ordered Na0.5Cs0.5LaTe2 [P2/m, #10]; B3LYP; unit-cell volume (8 atoms): 339.7 Å³
TaSi [Pnma, #62]; HSE06; unit-cell volume: 121.0 Å³; number of atoms in the cell: 8; volume per atom: 15.13 Å³